Calculated properties

When B6BrO10Rb3 (space group #160) is calculated with r²SCAN with spin–orbit coupling, the valence-band spin splitting is 44 meV and the conduction-electron spin splitting is 0.00 meV. We ran r²SCAN with spin–orbit coupling on C32H36N8O2Tl2 (space group #2) and found that its valence-band spin splitting is 0.00 meV, its valence-band spin-splitting constant is 0.00 eV Å, its conduction-electron spin splitting is 0.00 meV and its CB spin-splitting coefficient α is 0.00 eV Å. We ran r²SCAN with spin–orbit coupling on HfW2O8 (space group P-3m1) and found that its valence-band spin splitting is 0.00 meV, its valence-band spin-splitting constant is 0.00 eV Å, its conduction-electron spin splitting is 0.00 meV and its CB spin-splitting coefficient α is 0.00 eV Å. We ran r²SCAN with spin–orbit coupling on IrAsP (space group P21) and found that its valence-band spin splitting is 7 meV, its conduction-electron spin splitting is 0.00 meV and its CB spin-splitting coefficient α is 0.08 eV Å. We ran r²SCAN with spin–orbit coupling on B2CaS4 (space group #14) and found that its valence-band spin splitting is 0.00 meV, its valence-band spin-splitting constant is 0.00 eV Å, its conduction-electron spin splitting is 0.00 meV and its CB spin-splitting coefficient α is 0.00 eV Å. We ran r²SCAN with spin–orbit coupling on ordered Rb1.5K0.5ZnSn (space group #6) and found that its valence-band spin splitting is 0.00 meV and its conduction-electron spin splitting is 0.00 meV. We ran r²SCAN with spin–orbit coupling on rubidium hexafluorobismuthate (space group #148) and found that its valence-band spin splitting is 0.00 meV, its valence-band spin-splitting constant is 0.00 eV Å, its conduction-electron spin splitting is 0.00 meV and its CB spin-splitting coefficient α is 0.00 eV Å. When Br8KLi2Pa (space group #12) is calculated with r²SCAN with spin–orbit coupling, the valence-band spin splitting is 0.00 meV, the valence-band spin-splitting constant is 0.00 eV Å, the conduction-electron spin splitting is 0.00 meV and the CB spin-splitting coefficient α is 0.00 eV Å. We ran r²SCAN with spin–orbit coupling on Al3BC3 (space group #194) and found that its valence-band spin splitting is 0.00 meV, its valence-band spin-splitting constant is 0.00 eV Å, its conduction-electron spin splitting is 0.00 meV and its CB spin-splitting coefficient α is 0.00 eV Å. We ran r²SCAN with spin–orbit coupling on BrF6HgP (space group #1) and found that its valence-band spin splitting is 8 meV, its valence-band spin-splitting constant is 0.11 eV Å, its conduction-electron spin splitting is 0.00 meV and its CB spin-splitting coefficient α is 0.09 eV Å. We ran r²SCAN with spin–orbit coupling on C9H10N2O4 (space group P-1) and found that its valence-band spin splitting is 0.00 meV, its valence-band spin-splitting constant is 0.00 eV Å, its conduction-electron spin splitting is 0.00 meV and its CB spin-splitting coefficient α is 0.00 eV Å. When strontium orthosilicate (space group #11) is calculated with r²SCAN with spin–orbit coupling, the valence-band spin splitting is 0.00 meV, the valence-band spin-splitting constant is 0.00 eV Å, the conduction-electron spin splitting is 0.00 meV and the CB spin-splitting coefficient α is 0.00 eV Å.